Calculated properties

When a H_i center in LaZnPO (P4/nmm) (optimal growth conditions for forming the defect) is calculated with r2SCAN with HSE06 band edges, the formation energy (EF = Eg/2) is 1.36 eV.
We ran r2SCAN+rVV10 with HSE06 band edges on Cd vacancy in MgCd4Te5 (R3m) (site 3a at 0 0 0.2, in the growth that favours it most) and found that its formation energy (EF = Eg/2) is 1.19 eV.
We ran r2SCAN+rVV10 with HSE06 band edges on a S_Se center in BaAg2SnSeS3 (P1) (optimal growth conditions for forming the defect) (remark: further charges may be stable) and found that its formation energy (EF = Eg/2) is -0.05 eV.
When an As_P center in NaP (P2_12_12_1) (4a site (0.15, 0.18, 0.12), most favorable growth conditions for the defect) is calculated with r2SCAN with HSE06 band edges, the formation energy (EF = Eg/2) is 0.03 eV.